First-principles data

Task: estimate the r2SCAN result for omega-titanium (Ti).
Answer: vibrational entropy (50 K) 1.4 J/(mol K), vibrational entropy (100 K) 7.5 J/(mol K), vibrational entropy (200 K) 19.9 J/(mol K), vibrational entropy (298 K) 28.8 J/(mol K), vibrational entropy (600 K) 45.6 J/(mol K) and vibrational entropy (1000 K) 58.2 J/(mol K)
When Ti (P63/mmc) is measured, the standard entropy is 30.6 J/(mol K) (298 K).

Q: What does r²SCAN+rVV10 give for molybdenum trioxide-II (MoO3)?
A: The vibrational entropy (50 K) is 4.4 J/(mol K), the vibrational entropy (100 K) is 18.0 J/(mol K), the vibrational entropy (200 K) is 48.4 J/(mol K), the vibrational entropy (298 K) is 74.4 J/(mol K), the vibrational entropy (600 K) is 131.6 J/(mol K) and the vibrational entropy (1000 K) is 178.8 J/(mol K).
When MoO3 (orthorhombic, Pnma) is measured, the standard entropy is 77.7 J/(mol K) (298 K).

Q: What does r2SCAN give for YGe2 (Cmmm)?
A: The vibrational entropy (50 K) is 14.7 J/(mol K), the vibrational entropy (100 K) is 43.8 J/(mol K), the vibrational entropy (200 K) is 87.0 J/(mol K), the vibrational entropy (298 K) is 115.2 J/(mol K), the vibrational entropy (600 K) is 166.5 J/(mol K) and the vibrational entropy (1000 K) is 204.3 J/(mol K).

Q: What does r2SCAN give for Rh5Ti3 (Pbam)?
A: The vibrational entropy (50 K) is 18.4 J/(mol K), the vibrational entropy (100 K) is 76.0 J/(mol K), the vibrational entropy (200 K) is 180.8 J/(mol K), the vibrational entropy (298 K) is 252.8 J/(mol K), the vibrational entropy (600 K) is 387.2 J/(mol K) and the vibrational entropy (1000 K) is 488.0 J/(mol K).

Task: estimate the r2SCAN result for AlGa7As8 (F-43m).
Answer: vibrational entropy (50 K) 51 J/(mol K), vibrational entropy (100 K) 163 J/(mol K), vibrational entropy (200 K) 363 J/(mol K), vibrational entropy (298 K) 504 J/(mol K), vibrational entropy (600 K) 771 J/(mol K) and vibrational entropy (1000 K) 973 J/(mol K)

Task: estimate the r2SCAN result for BeZn4S5 (I-4m2).
Answer: vibrational entropy (50 K) 23 J/(mol K), vibrational entropy (100 K) 77 J/(mol K), vibrational entropy (200 K) 182 J/(mol K), vibrational entropy (298 K) 263 J/(mol K), vibrational entropy (600 K) 425 J/(mol K) and vibrational entropy (1000 K) 550 J/(mol K)

Q: What does r2SCAN give for β-tungsten monoboride (WB) (Cmcm)?
A: The vibrational entropy (50 K) is 2.4 J/(mol K), the vibrational entropy (100 K) is 10.8 J/(mol K), the vibrational entropy (200 K) is 27.0 J/(mol K), the vibrational entropy (298 K) is 40.4 J/(mol K), the vibrational entropy (600 K) is 70.0 J/(mol K) and the vibrational entropy (1000 K) is 94.2 J/(mol K).
Measurements on WB (tetragonal, I41/amd) find a standard entropy of 33.1 J/(mol K) (298 K).

Q: What does r2SCAN give for Nb3Cr3C (Fd-3m)?
A: The vibrational entropy (50 K) is 6.3 J/(mol K), the vibrational entropy (100 K) is 37.8 J/(mol K), the vibrational entropy (200 K) is 109.2 J/(mol K), the vibrational entropy (298 K) is 165.2 J/(mol K), the vibrational entropy (600 K) is 276.5 J/(mol K) and the vibrational entropy (1000 K) is 363.3 J/(mol K).

Task: estimate the r²SCAN+U result for Ni3VO8As (C2/m).
Answer: vibrational entropy (50 K) 8 J/(mol K), vibrational entropy (100 K) 43 J/(mol K), vibrational entropy (200 K) 136 J/(mol K), vibrational entropy (298 K) 221 J/(mol K), vibrational entropy (600 K) 410 J/(mol K) and vibrational entropy (1000 K) 566 J/(mol K)

Q: What does r2SCAN give for Sr2LaRuO6 (P21/c)?
A: The vibrational entropy (50 K) is 21 J/(mol K), the vibrational entropy (100 K) is 72 J/(mol K), the vibrational entropy (200 K) is 168 J/(mol K), the vibrational entropy (298 K) is 245 J/(mol K), the vibrational entropy (600 K) is 402 J/(mol K) and the vibrational entropy (1000 K) is 525 J/(mol K).

Task: estimate the r2SCAN result for barium zincate (BaZnO2) (P3_121).
Answer: vibrational entropy (50 K) 12.4 J/(mol K), vibrational entropy (100 K) 37.6 J/(mol K), vibrational entropy (200 K) 81.6 J/(mol K), vibrational entropy (298 K) 114.0 J/(mol K), vibrational entropy (600 K) 178.4 J/(mol K) and vibrational entropy (1000 K) 228.0 J/(mol K)

Q: What does r2SCAN give for copper(II) tantalate (CuTa2O6) (P-1)?
A: The vibrational entropy (50 K) is 13.5 J/(mol K), the vibrational entropy (100 K) is 46.8 J/(mol K), the vibrational entropy (200 K) is 117.9 J/(mol K), the vibrational entropy (298 K) is 178.2 J/(mol K), the vibrational entropy (600 K) is 309.6 J/(mol K) and the vibrational entropy (1000 K) is 418.5 J/(mol K).

Task: estimate the r²SCAN+rVV10 result for germanium disulfide (GeS2) (Ibam).
Answer: vibrational entropy (50 K) 14.1 J/(mol K), vibrational entropy (100 K) 33.9 J/(mol K), vibrational entropy (200 K) 66.6 J/(mol K), vibrational entropy (298 K) 91.2 J/(mol K), vibrational entropy (600 K) 139.8 J/(mol K) and vibrational entropy (1000 K) 177.3 J/(mol K)
Experimentally, GeS2 (phase not stated) has a standard entropy of 87.4 J/(mol K) (298 K).

Q: What does r2SCAN give for BaRhSbO6 (P312)?
A: The vibrational entropy (50 K) is 19.8 J/(mol K), the vibrational entropy (100 K) is 57.6 J/(mol K), the vibrational entropy (200 K) is 130.5 J/(mol K), the vibrational entropy (298 K) is 192.6 J/(mol K), the vibrational entropy (600 K) is 326.7 J/(mol K) and the vibrational entropy (1000 K) is 436.5 J/(mol K).

Q: What does r2SCAN give for Ga2SrP2 (R-3m)?
A: The vibrational entropy (50 K) is 13.5 J/(mol K), the vibrational entropy (100 K) is 47.5 J/(mol K), the vibrational entropy (200 K) is 109.0 J/(mol K), the vibrational entropy (298 K) is 152.5 J/(mol K), the vibrational entropy (600 K) is 235.5 J/(mol K) and the vibrational entropy (1000 K) is 298.5 J/(mol K).

Q: What does r2SCAN give for Mg6SiO8 (Fm-3m)?
A: The vibrational entropy (50 K) is 2 J/(mol K), the vibrational entropy (100 K) is 20 J/(mol K), the vibrational entropy (200 K) is 98 J/(mol K), the vibrational entropy (298 K) is 186 J/(mol K), the vibrational entropy (600 K) is 399 J/(mol K) and the vibrational entropy (1000 K) is 579 J/(mol K).